Simulation summary

[DFT (r2SCAN)] Ir1 La2 Pt3 Sn4 (space group P-4m2): density of states at the Fermi energy = 0.58 per eV per atom
[PBE0] HfO2 (hafnia) (space group Pca21), Mg(Hf)-Mg(Hf) associate (remark: the host may rearrange around Mg_Hf–Mg_Hf(0)): (0/2-) level relative to the valence band maximum = 1.72 eV
[r2SCAN+rVV10] Sc2GeTe4 (space group C2/m): average QTAIM atomic volume of Sc = 11.9 Å³, average QTAIM atomic volume of Ge = 19.8 Å³, average QTAIM atomic volume of Te = 40.7 Å³
[optB88-vdW] Hg1 I1 In1 Te1 (space group P3m1): cell volume per atom = 37 Å³ per atom
[DFT (r2SCAN)] HoRhO3 perovskite: formation energy from the elements = -2.5 eV/atom
[DFT (r2SCAN)] Co1 Fe1 Hf1 Sc1 (space group P4mm): Sc 3d projected DOS at the Fermi level (states/eV per Sc atom) = 0.17, Hf 5d projected DOS at the Fermi level (states/eV per Hf atom) = 0.14, Fe 3d projected DOS at the Fermi level (states/eV per Fe atom) = 0.25, Co 3d projected DOS at the Fermi level (states/eV per Co atom) = 0.095
[DFT (LDA)] Br1 Cd2 Cl3 O4 Pb4 (space group P1), (010) plane strained biaxially by -1.5%: calculated band-gap energy = 2.2 eV
[r2SCAN+U+rVV10] NiC4O4·4H2O (space group C2/c): per-atom electron population of the occupied Ni(3d) states = 8.2, occupied Ni 3d band centre relative to the VBM = -2.93 eV, per-atom electron population of the occupied H(1s) states = 0.4, occupied H 1s band centre relative to the VBM = -8.07 eV, per-atom electron population of the occupied C(2p) states = 2.2, occupied C 2p band centre relative to the VBM = -6.28 eV
[hybrid DFT (HSE06)] In2 S2 Se2 Sr1 (space group Cccm): calculated band-gap energy = 2.9 eV
[r2SCAN+rVV10] HgCd2SeS2 (space group Cmc21), (100) surface, ending in CdS over CdS and, on the other side, ending in HgSe over CdS: average surface energy of the two slab faces = 0.39 J m⁻², mean direction-averaged surface stress (tensile positive) = 0.3 N/m
[r2SCAN+rVV10] Ca1 I4 Sn1 (space group C2/m): highest phonon frequency ω_max = 209 cm-1, highest zone-centre LO frequency = 209 cm-1, mean phonon frequency = 87 cm-1, Debye temperature θD from the average phonon frequency = 166 K, widest phononic band gap = 20 cm-1, E_ZPE = 16.1 meV/atom
[DFT (r2SCAN)] Co7 In14 Zr9 (space group Fm-3m), (110) slab: surface formation energy = 1.3 J m⁻²